compound, space group, case, experiment, theory, result
Cd3HgZn3Te7, Cm, -, -, DD-RSH-CAM, calculated width of the largest electronic gap close to EF 1.497 eV; calculated HOMO-LUMO gap 1.497 eV
C12H11N5O, P21, -, -, r²SCAN+rVV10, hole eff. mass (b direction) 2.3 mₑ; m* of holes at 2° from the normal to (100) 24 mₑ
In4GaS6, Cc, -, -, HSE06, calculated band gap 0.00 eV
YScAgZn, F-43m, "Hg dopant on a Zn site (Hg_{Zn}), on 1 of 8 sublattice sites", -, r²SCAN, lattice parameter a 7.008 Å; average distance from the dopant site to its 8 nearest neighbors 3.078 Å; volumetric strain based on volume per atom 0.817 %
scheelite-type lutetium orthovanadate, I41/a, evaluated at temperature T = 300 K, "LuVO4 (I41/amd): thermal conductivity = 7.5 W/(m K) (single crystal, along a, undoped, approximate literature average); LuVO4 (zircon type, I41/amd): thermal conductivity = 9.77 W/(m K) (along c)", r²SCAN, lattice thermal conductivity κL in the a direction 6.5 W m⁻¹ K⁻¹; phonon thermal conductivity along b 6.5 W m⁻¹ K⁻¹; κph ∥ c 5.3 W m⁻¹ K⁻¹
La6AuSi2, Immm, -, -, r²SCAN, number of electrons in occupied 3p states per Si atom 2.8; normalized first moment of the occupied Si 3p projected density of states about EF -2.15 eV
Y2LuScO6, P21/c, -, -, HSE03, electron effective mass m* 2.53 mₑ
W5Be4B2, I4/mmm, -, -, r²SCAN, shear elastic modulus 132 GPa; Young modulus 334 GPa